Simulation summary

We ran r²SCAN on an interstitial N atom (N_i) in tantalum germanide (Ta3Ge) (space group #82) and found that its lattice volume expansion due to a single nitrogen interstitial is 5.0 Å^3 and its change in total cell magnetisation on addition of one nitrogen atom is 0.00 μ_B.